r2SCAN+rVV10 predicts that Ba4MnSb4 (P42/nmc) has an electrons per atom (filled shells, Sb 5p) of 4.6 and a band centre from the Fermi level (filled shells, Sb 5p) of -1.14 eV. DFT-r2SCAN gives CsGaTiO4 (Cm) an electrons per atom (filled shells, Ti 3d) of 2.1, a band centre from the valence band top (filled shells, Ti 3d) of -2.48 eV, an electrons per atom (filled shells, O 2p) of 5.0 and a band centre from the valence band top (filled shells, O 2p) of -1.72 eV. DFT-r2SCAN gives BaSi(PO4)2 (R-3m) an electrons per atom (filled shells, Ba 5p) of 6.0, a band centre from the valence band top (filled shells, Ba 5p) of -11.18 eV, an electrons per atom (filled shells, Si 3p) of 1.0, a band centre from the valence band top (filled shells, Si 3p) of -7.87 eV, an electrons per atom (filled shells, P 3p) of 1.1 and a band centre from the valence band top (filled shells, P 3p) of -5.70 eV. r2SCAN+rVV10 predicts that C4H8CuF2N2O2 (P2_1/c) has an electrons per atom (filled shells, N 2p) of 3.2, a band centre from the valence band top (filled shells, N 2p) of -4.67 eV, an electrons per atom (filled shells, H 1s) of 0.5, a band centre from the valence band top (filled shells, H 1s) of -7.31 eV, an electrons per atom (filled shells, Cu 3d) of 9.2 and a band centre from the valence band top (filled shells, Cu 3d) of -2.47 eV. DFT-r2SCAN gives LaMg3Pt (P2_1/m) an electrons per atom (filled shells, La 5d) of 2.6, a band centre from the Fermi level (filled shells, La 5d) of -2.22 eV, an electrons per atom (filled shells, La 4f) of 0.2, a band centre from the Fermi level (filled shells, La 4f) of -1.92 eV, an electrons per atom (filled shells, Pt 5d) of 9.2 and a band centre from the Fermi level (filled shells, Pt 5d) of -3.49 eV. DFT-r2SCAN gives YMg4Cu2 (P4_2/mnm) an electrons per atom (filled shells, Y 4d) of 2.5, a band centre from the Fermi level (filled shells, Y 4d) of -1.63 eV, an electrons per atom (filled shells, Cu 3d) of 9.8 and a band centre from the Fermi level (filled shells, Cu 3d) of -3.17 eV. DFT-r2SCAN gives SrCa2Cu2Ge2 (R-3m) an electrons per atom (filled shells, Cu 3d) of 9.8, a band centre from the Fermi level (filled shells, Cu 3d) of -2.95 eV, an electrons per atom (filled shells, Ge 4s) of 1.7, a band centre from the Fermi level (filled shells, Ge 4s) of -8.40 eV, an electrons per atom (filled shells, Ge 4p) of 4.1 and a band centre from the Fermi level (filled shells, Ge 4p) of -2.06 eV. r2SCAN+rVV10 gives Ba2NiAs3 (Fmmm) an electrons per atom (filled shells, Ba 5p) of 6.0, a band centre from the Fermi level (filled shells, Ba 5p) of -13.35 eV, an electrons per atom (filled shells, Ni 3d) of 9.0, a band centre from the Fermi level (filled shells, Ni 3d) of -1.59 eV, an electrons per atom (filled shells, As 4s) of 1.8 and a band centre from the Fermi level (filled shells, As 4s) of -10.57 eV. DFT-r2SCAN gives Hf4CuSi3 (Pmm2) an electrons per atom (filled shells, Hf 5d) of 3.2, a band centre from the Fermi level (filled shells, Hf 5d) of -2.28 eV, an electrons per atom (filled shells, Cu 3d) of 9.6, a band centre from the Fermi level (filled shells, Cu 3d) of -3.75 eV, an electrons per atom (filled shells, Si 3p) of 3.0 and a band centre from the Fermi level (filled shells, Si 3p) of -3.69 eV. DFT-r2SCAN predicts that La2Ni4GaGe3 (P-4m2) has an electrons per atom (filled shells, Ge 4p) of 3.0 and a band centre from the Fermi level (filled shells, Ge 4p) of -3.09 eV. DFT-r2SCAN gives Sc2CO (R-3m) an electrons per atom (filled shells, Sc 3d) of 1.6, a band centre from the Fermi level (filled shells, Sc 3d) of -2.76 eV, an electrons per atom (filled shells, C 2p) of 3.5, a band centre from the Fermi level (filled shells, C 2p) of -1.56 eV, an electrons per atom (filled shells, O 2p) of 5.0 and a band centre from the Fermi level (filled shells, O 2p) of -4.98 eV. r2SCAN+U gives Ba2CeNpO6 (Fm-3m) an electrons per atom (filled shells, Ba 5p) of 5.9, a band centre from the valence band top (filled shells, Ba 5p) of -13.44 eV, an electrons per atom (filled shells, Ce 5d) of 1.5, a band centre from the valence band top (filled shells, Ce 5d) of -4.22 eV, an electrons per atom (filled shells, Ce 4f) of 0.9 and a band centre from the valence band top (filled shells, Ce 4f) of -2.78 eV. DFT-r2SCAN gives ZnSnSi2O6 (C2/c) an electrons per atom (filled shells, Si 3p) of 0.9, a band centre from the valence band top (filled shells, Si 3p) of -6.00 eV, an electrons per atom (filled shells, O 2p) of 5.2 and a band centre from the valence band top (filled shells, O 2p) of -4.24 eV. r2SCAN+rVV10 gives KAgTiTe3 (P21/m) an electrons per atom (filled shells, K 3p) of 6.0, a band centre from the valence band top (filled shells, K 3p) of -14.59 eV, an electrons per atom (filled shells, Ag 4d) of 9.9, a band centre from the valence band top (filled shells, Ag 4d) of -4.88 eV, an electrons per atom (filled shells, Ti 3d) of 2.7 and a band centre from the valence band top (filled shells, Ti 3d) of -2.39 eV. DFT-r2SCAN predicts that Sc3AsSe2 (Immm) has an electrons per atom (filled shells, Sc 3d) of 1.9, a band centre from the Fermi level (filled shells, Sc 3d) of -3.31 eV, an electrons per atom (filled shells, As 4s) of 1.6, a band centre from the Fermi level (filled shells, As 4s) of -11.85 eV, an electrons per atom (filled shells, As 4p) of 4.1 and a band centre from the Fermi level (filled shells, As 4p) of -3.63 eV. DFT-r2SCAN gives Sc2PdSn (P2_1/m) an electrons per atom (filled shells, Sn 5p) of 3.4 and a band centre from the Fermi level (filled shells, Sn 5p) of -2.62 eV. r2SCAN+rVV10 gives Ba2Ag4SnBi3 (P-4m2) an electrons per atom (filled shells, Ba 5p) of 6.0, a band centre from the Fermi level (filled shells, Ba 5p) of -13.88 eV, an electrons per atom (filled shells, Ag 4d) of 9.8, a band centre from the Fermi level (filled shells, Ag 4d) of -4.87 eV, an electrons per atom (filled shells, Sn 5s) of 1.7 and a band centre from the Fermi level (filled shells, Sn 5s) of -6.97 eV. DFT-r2SCAN predicts that ScCoP (Pnma) has an electrons per atom (filled shells, Sc 3d) of 2.0, a band centre from the Fermi level (filled shells, Sc 3d) of -2.70 eV, an electrons per atom (filled shells, Co 3d) of 8.0, a band centre from the Fermi level (filled shells, Co 3d) of -2.12 eV, an electrons per atom (filled shells, P 3p) of 3.9 and a band centre from the Fermi level (filled shells, P 3p) of -4.65 eV. r2SCAN+rVV10 gives Rb2NiVS4 (Fddd) an electrons per atom (filled shells, Rb 4p) of 6.0, a band centre from the valence band top (filled shells, Rb 4p) of -11.15 eV, an electrons per atom (filled shells, Ni 3d) of 8.6, a band centre from the valence band top (filled shells, Ni 3d) of -2.14 eV, an electrons per atom (filled shells, V 3d) of 3.8 and a band centre from the valence band top (filled shells, V 3d) of -3.03 eV. r2SCAN+rVV10 gives C12H17FN2O3 (P-1) an electrons per atom (filled shells, N 2p) of 3.3, a band centre from the valence band top (filled shells, N 2p) of -5.65 eV, an electrons per atom (filled shells, F 2p) of 5.2 and a band centre from the valence band top (filled shells, F 2p) of -5.75 eV. r2SCAN+U predicts that V2O3 (vanadium sesquioxide) (Iba2) has an electrons per atom (filled shells, V 3d) of 3.1, a band centre from the valence band top (filled shells, V 3d) of -2.52 eV, an electrons per atom (filled shells, O 2p) of 5.0 and a band centre from the valence band top (filled shells, O 2p) of -4.69 eV. r2SCAN+U predicts that Cu5(SeO3)4Cl2 (P2_1/c) has an electrons per atom (filled shells, O 2p) of 5.0 and a band centre from the valence band top (filled shells, O 2p) of -3.08 eV. DFT-r2SCAN gives YAgZnIn (F-43m) an electrons per atom (filled shells, In 5s) of 1.2, a band centre from the Fermi level (filled shells, In 5s) of -6.53 eV, an electrons per atom (filled shells, In 5p) of 2.9 and a band centre from the Fermi level (filled shells, In 5p) of -3.07 eV. r2SCAN+U+rVV10 predicts that Rb2LiTiCl6 (C2/m) has an electrons per atom (filled shells, Rb 4p) of 6.0, a band centre from the valence band top (filled shells, Rb 4p) of -10.20 eV, an electrons per atom (filled shells, Ti 3d) of 2.4, an electrons per atom (filled shells, Cl 3p) of 5.6 and a band centre from the valence band top (filled shells, Cl 3p) of -3.02 eV. r2SCAN+rVV10 predicts that K4Ce3PuSe8 (R-3m) has an electrons per atom (filled shells, Pu 5f) of 5.3, a band centre from the valence band top (filled shells, Pu 5f) of -1.15 eV, an electrons per atom (filled shells, Se 4p) of 4.8 and a band centre from the valence band top (filled shells, Se 4p) of -2.70 eV. r2SCAN+U+rVV10 gives C8H13BaCoNO10 (P-1) an electrons per atom (filled shells, O 2p) of 4.8, a band centre from the valence band top (filled shells, O 2p) of -3.90 eV, an electrons per atom (filled shells, N 2p) of 3.4, a band centre from the valence band top (filled shells, N 2p) of -4.92 eV, an electrons per atom (filled shells, H 1s) of 0.6 and a band centre from the valence band top (filled shells, H 1s) of -6.00 eV. DFT-r2SCAN gives Nb4Cr2C3P3 (C2/c) an electrons per atom (filled shells, Nb 4d) of 4.1, an electrons per atom (filled shells, Cr 3d) of 5.0, a band centre from the Fermi level (filled shells, Cr 3d) of -2.74 eV, an electrons per atom (filled shells, C 2p) of 3.2, a band centre from the Fermi level (filled shells, C 2p) of -4.47 eV and an electrons per atom (filled shells, P 3p) of 3.6. DFT-r2SCAN gives CsNa3Li12Ge4O16 (I4/m) an electrons per atom (filled shells, O 2p) of 5.2 and a band centre from the valence band top (filled shells, O 2p) of -1.45 eV. DFT-r2SCAN gives Ba2Mg4AgSn3 (P-4m2) an electrons per atom (filled shells, Ba 5p) of 6.0, a band centre from the Fermi level (filled shells, Ba 5p) of -14.03 eV, an electrons per atom (filled shells, Ag 4d) of 9.9, a band centre from the Fermi level (filled shells, Ag 4d) of -5.16 eV, an electrons per atom (filled shells, Sn 5s) of 1.7 and a band centre from the Fermi level (filled shells, Sn 5s) of -7.31 eV. r2SCAN+rVV10 gives C18H12CuN6S4 (P-1) an electrons per atom (filled shells, Cu 3d) of 9.5, a band centre from the valence band top (filled shells, Cu 3d) of -3.10 eV, an electrons per atom (filled shells, C 2p) of 2.5, a band centre from the valence band top (filled shells, C 2p) of -6.17 eV, an electrons per atom (filled shells, N 2p) of 3.3 and a band centre from the valence band top (filled shells, N 2p) of -5.23 eV. DFT-r2SCAN predicts that Ra2YOsO6 (Fm-3m) has an electrons per atom (filled shells, Y 4d) of 1.4, a band centre from the valence band top (filled shells, Y 4d) of -4.05 eV, an electrons per atom (filled shells, Os 5d) of 5.3, a band centre from the valence band top (filled shells, Os 5d) of -4.40 eV, an electrons per atom (filled shells, O 2p) of 5.1 and a band centre from the valence band top (filled shells, O 2p) of -3.39 eV. DFT-r2SCAN gives Ti3Se4 (P6_3/m) an electrons per atom (filled shells, Ti 3d) of 2.9, a band centre from the Fermi level (filled shells, Ti 3d) of -2.38 eV, an electrons per atom (filled shells, Se 4p) of 4.6 and a band centre from the Fermi level (filled shells, Se 4p) of -3.97 eV.